Simulation summary

C4 Hf1 W2 Zr1 [C2/m, No. 12] by DFT (r2SCAN) => cell volume 182.1 Å³, number of formula units Z 2, volume per atom 11.38 Å³
Au1 Cs5 Se2 [Cm, No. 8] by hybrid DFT (HSE06) => cell volume (16 atoms) 812.5 Å³, volume per atom 50.78 Å³
Al1 La1 O8 Ta2 [Cm, No. 8] by vdW-DF-C09 => cell volume 339.6 Å³, number of formula units Z 2, volume per atom 14.15 Å³
MgIn3Sc4Ni2 [Amm2] by r2SCAN+rVV10 => cell volume (20 atoms) 394.2 Å³, volume per atom 19.71 Å³
Cd8 S1 Se1 Te6 [Pmm2, No. 25] by DFT-PBE => cell volume (16 atoms) 538.4 Å³
B4 Co4 Li1 [P42/n, No. 86] by DFT (r2SCAN) => cell volume 169.6 Å³, number of formula units Z 2
Cs3 F4 Fr3 H2 [C2/m, No. 12] by PET-MAD-S 1.6 (machine-learned potential) => cell volume (Z = 2) 718.2 Å³, volume per atom 29.92 Å³
Al1 Ga1 P2 [P3m1, No. 156] by r2SCAN+SOC => cell volume 81.70 Å³, number of atoms in the cell 4, volume per atom 20.42 Å³
CsSb3Te2 [P-3m1] by r2SCAN+rVV10 => cell volume 212.6 Å³, number of formula units Z 1
MgHg3Te4 [I-42m] by r2SCAN+rVV10 => cell volume (16 atoms) 549.9 Å³, volume per atom 34.37 Å³
1T-PtS2 by rev-vdW-DF2 => cell volume (3 atoms) 54.40 Å³, volume per atom 18.13 Å³
Cl2 F2 Ru1 [Cmmm, No. 65] by rVV10 (remark: not the ground state) => cell volume (10 atoms) 179.1 Å³
Cs2MgCrBr6 [C2/m] by r2SCAN+U+rVV10 => cell volume (Z = 4) 1255 Å³
Cr1 O5 Se1 [P-1, No. 2] by DFT (r2SCAN) => cell volume 169.8 Å³, number of atoms in the cell 14
Br1 Cl3 Pb1 [C2/m, No. 12] by DFT (r2SCAN) => cell volume 600.8 Å³, number of atoms in the cell 20
Br1 Cu2 Ga4 I1 S6 [P1, No. 1] by hybrid DFT (HSE06) => cell volume (14 atoms) 314.2 Å³
C1 Nb1 O4 [P42/mnm, No. 136] by r2SCAN+rVV10 => cell volume (24 atoms) 319.0 Å³, volume per atom 13.29 Å³
YBiIrO5 [P-1] by r2SCAN+rVV10 => cell volume (32 atoms) 416.6 Å³
Ir1 Rb1 Sn2 [Cmcm, No. 63] by DFT (r2SCAN) => cell volume (Z = 4) 460.3 Å³, volume per atom 28.77 Å³
K2 S1 [P63/mmc, No. 194] by MACE-MPA-0 (machine-learned potential) => cell volume (6 atoms) 178.1 Å³
HfTi3Zn4 [I4/mmm] by DFT-PBEsol => cell volume 248.3 Å³, number of atoms in the cell 16, volume per atom 15.52 Å³
B1 Rh4 Sr1 [P6/mmm, No. 191] by DFT (r2SCAN) => cell volume 188.0 Å³, number of formula units Z 2
84R-SiC by GAM => cell volume (hexagonal axes) 1721 Å³, number of atoms in the cell 168
C6 F4 I2 [P21/c, No. 14] by HSE06+D3 => cell volume 449.4 Å³, number of atoms in the cell 24, volume per atom 18.73 Å³
Au3 Pb1 Sr2 [R-3m, No. 166] by DFT-PBEsol => cell volume (hexagonal axes, 18 atoms) 434.4 Å³
Hf1 Mo1 Ta1 W1 [P4mm, No. 99] by DFT-PBEsol => cell volume 68.41 Å³, number of atoms in the cell 4
Cu1 Pt1 [P4mm, No. 99] by PET-OMAD-S (machine-learned potential) => cell volume 79.22 Å³, number of formula units Z 3, volume per atom 13.20 Å³
Ba3Fe2O6 [I4/mmm] by DFT (r2SCAN) => cell volume 341.9 Å³, number of atoms in the cell 22
cubic SrCl2 by DFT (r2SCAN) => cell volume 342.1 Å³, number of formula units Z 4
zincite (ZnO) by PW91 => cell volume (Z = 2) 48.91 Å³
In2Te5(I) by HSE06+D3(BJ) => cell volume 905.2 Å³, number of atoms in the cell 28
Cd3S2O [Cc] by DFT-PBEsol => cell volume 507.8 Å³, number of atoms in the cell 24, volume per atom 21.16 Å³